Simulation summary

When LiCrHfS4 in Imma is calculated with r²SCAN, the electron effective mass along b is 0.32 m₀, the effective mass of electrons along the crystallographic a axis is 0.78 m₀ and the m_e*[001] is 2.8 m₀.
When n-type carriers in caesium hexachloroplumbate(IV) in Fm-3m is calculated with r2SCAN with spin–orbit coupling, the thermopower at room temperature for a doping level of 1e+18 cm⁻³ is -400 μV/K, the thermopower at room temperature for a doping level of 1e+19 cm⁻³ is -210 μV/K and the thermopower at room temperature for a doping level of 1e+20 cm⁻³ is -69 μV/K.
When the rock-salt gallium mononitride (110) surface (thickness t = 4.5 Å) is calculated with r²SCAN, the avg. NN distance r_NN is 2.066 Å, the film thickness measured between the outermost atomic centers is 2.892 Å and the separation of the closest pair of atoms is 2.052 Å.
We ran r²SCAN on Ba3Ti2O7 in Fmm2 (T/K = 300) and found that its heat-carrier mean free path (median) is 41 nm, its median group velocity v_g of the heat carriers is 2.9 km s⁻¹ and its median relaxation time of heat-carrying phonons is 12 ps.
When pseudowollastonite-type strontium metagermanate in C2/c is calculated with r²SCAN, the static relative permittivity is 8.0. In the lab, SrGeO3 (perovskite, Pm-3m) shows a static permittivity of 100 (approximate, powder compact, capacitance at 100 kHz, decompressed high-pressure phase, far-IR reflectivity and capacitance).
We ran r2SCAN+rVV10 on AgInSbSe4 in Imma and found that its DOS at E_F with SOC is 0.37 per eV per atom.
When OsBe3 in I4/mmm is calculated with HSE06, the calculated lowest direct bandgap is 1.84 eV, the bandgap calculated with spin–orbit coupling (SOC) is 0.65 eV and the calculated SOC-corrected minimum direct gap is 1.72 eV.
When Mg2ZrCo9 in R-3m is calculated with r²SCAN, the number of electrons in occupied 4d states per Zr atom is 3.2, the zirconium 4d band centre (filled states only, Fermi level at zero) is -2.70 eV, the number of electrons in occupied 3d states per Co atom is 7.8 and the cobalt 3d band centre (filled states only, Fermi level at zero) is -2.77 eV.